According to r2SCAN, VTiC₂ (space group P6₃/mmc) has a shear modulus of 155 GPa, a Young's modulus of 392 GPa, a Poisson ratio of 0.27, a density of 5.37 g/cm³, a hydrostatic bulk modulus of 281 GPa and a universal anisotropy index of 0.19. According to PBEsol, In₅CuZr (space group P4/mmm) has an energy of formation of -0.11 eV per atom.